{"formula": "Pd3Sn4Sr2", "sg": "Fmmm", "case": "recoil-free γ-ray resonance absorption by tin-119", "xc": "r2SCAN", "Sn isomer shift relative to CaSnO3 or SnO2 [mm/s]": 2.17, "quadrupole splitting (QS) at the Sn site [mm/s]": 1.32, "V_zz at the Sn nucleus [×10²¹ V/m²]": -15.8, "η of the EFG at Sn": 0.22}
{"formula": "Fe2GaY", "sg": "Pmma", "xc": "r2SCAN", "saturation magnetization [T]": 0.73, "spin polarization at the Fermi level [%]": -13}
{"formula": "C2GaHf3", "sg": "P6_3/mmc", "xc": "Eliashberg theory (on r2SCAN's linear response, with PBEsol's spin-orbit correction)", "γ (r2SCAN, with SOC correction if any) [mJ/(mol K²)]": 3.60, "r2SCAN superconducting critical temperature from the anisotropic Eliashberg equations with any spin–orbit coupling (SOC) correction applied [K]": 0.5, "electron-phonon coupling constant λ": 0.31, "superconducting transition temperature from isotropic Eliashberg theory [K]": 0.0, "λ × mean-squared phonon energy from r2SCAN (SOC correction included, if any) [meV²]": 244, "logarithmic average phonon frequency ω_log in r2SCAN, including any spin-orbit correction [meV]": 14.3}
{"formula": "Hf2PtS3Se3", "sg": "Cm", "case": "atomically thin sheet, 1 layer", "xc": "MACE-MPA-0+D3(BJ) (machine-learned potential)", "energy of cleavage [J/m²]": 0.51}
{"formula": "Hf3O12Y4", "sg": "P-1", "case": "native yttrium interstitial", "xc": "HSE06", "transition level ε(+3/+1) measured from the VBM [eV]": 4.74, "transition level ε(+3/+1) measured down from the CBM [eV]": 1.37}
{"formula": "InSc7", "sg": "Fm-3m", "xc": "r2SCAN", "real dielectric function ε_1(633 nm)": -6.7, "ε″(633 nm)": 11}
{"formula": "MgS(100)/Rb2PtS2(001) heterojunction", "xc": "r2SCAN+rVV10 with HSE06 band edges", "band offset VBM(MgS) − VBM(Rb2PtS2) [eV]": -3.07, "band offset CBM(MgS) − CBM(Rb2PtS2) [eV]": -1.64}
{"formula": "BaZnIn3", "sg": "I4mm", "xc": "r2SCAN", "mean density of states in a window of roughly ±0.4 eV centred on E_F [states/eV per atom]": 0.348}
{"formula": "AsCLi2O7V", "sg": "P2_1/m", "xc": "HSE06", "calculated bandgap energy [eV]": 3.18}
{"formula": "CaCrO3", "sg": "C2/c", "xc": "HSE06", "calculated minimum direct energy gap [eV]": 1.84}
{"formula": "Sr5Si3F", "sg": "I4/mcm", "xc": "r2SCAN", "avg. Bader charge (Sr) [e]": 1.35, "avg. Bader charge (Si) [e]": -1.94, "avg. Bader charge (F) [e]": -0.91}
{"formula": "Cu2SrY", "sg": "P4/mmm", "xc": "r2SCAN", "real dielectric function ε_1(633 nm)": 0.24, "ε″(633 nm)": 7.2}
{"formula": "La3Zr2TaN6", "sg": "C2/m", "xc": "HSE06", "calculated bandgap energy [eV]": 0.00}
{"formula": "IrTi2Zn", "sg": "Cmcm", "xc": "r2SCAN", "net magnetization [Bohr magnetons per atom]": 0.00}
{"formula": "Ca3SeTe2", "sg": "Immm", "xc": "HSE06", "calculated minimum direct energy gap [eV]": 2.95, "calculated band gap with SOC [eV]": 2.10, "calculated lowest direct energy gap with spin–orbit effects [eV]": 2.80}
{"formula": "Te3V", "sg": "P2_1/m", "case": "atomically thin sheet, 1 layer", "xc": "optPBE-vdW", "mean density of states in a window of roughly ±0.2 eV centred on E_F [states/eV per atom]": 0.641, "spin polarization ratio near the Fermi energy [%]": 35.59, "largest on-site spin moment [μB]": 0.829}
{"formula": "KPbCl3", "sg": "Cmcm", "xc": "r2SCAN+rVV10", "conduction-band density-of-states effective mass [m₀]": 0.86, "N_c at 300 K [cm⁻³]": 2e+19, "energy offset of the second conduction band from the first [eV]": 0.04, "effective mass (holes) [m₀]": 0.99, "m_h* (DOS) [m₀]": 1.6, "N_v at 300 K [cm⁻³]": 4.9e+19}
{"formula": "La6P2Se3S", "sg": "C2/m", "case": "(001) surface, ending in half a plane of S over La", "xc": "r2SCAN+rVV10", "mean in-plane tensile surface stress [N/m]": 0.4}
{"formula": "Au2Pd9Sn", "sg": "P4/mmm", "xc": "r2SCAN", "Pd-4d N(E_F) per eV per Pd atom": 0.93, "Au-5d N(E_F) per eV per Au atom": 0.14, "Sn-5s N(E_F) per eV per Sn atom": 0.089, "Sn-5p N(E_F) per eV per Sn atom": 0.19}
{"formula": "Cl5Cs2FKPd", "sg": "Cm", "xc": "HSE06", "calculated bandgap energy [eV]": 0.00}
{"formula": "Ba2LaNpO6", "sg": "P2_1/c", "xc": "r2SCAN", "E above hull [meV per atom]": 0.0, "cohesion energy [eV per atom]": 6.33, "density [g/cc]": 7.09, "formation energy with SOC [eV per atom]": -3.407}
{"formula": "MgAlCrO4", "sg": "Imma", "xc": "r2SCAN+U", "effective mass of electrons along the crystallographic b axis [m₀]": 1.1, "electron effective mass along the c axis [m₀]": 2.1, "electron m* (∥ a) [m₀]": 2.1}
{"formula": "CdTe2Zn(110) surface", "sg": "I-42d", "case": "Te-terminated, with CdZn beneath, from the bulk band edges", "xc": "r2SCAN+rVV10", "surface IP [eV]": 5.44}
{"formula": "In2HfF6", "sg": "P-3m1", "xc": "r2SCAN+rVV10 and r2SCAN", "position of the strongest infrared absorption band [1/cm]": 444, "intensity of the strongest IR band [km/mol]": 2457, "combined IR intensity of all vibrational modes [km/mol]": 4406, "maximum polar-mode LO frequency ω_LO [1/cm]": 601}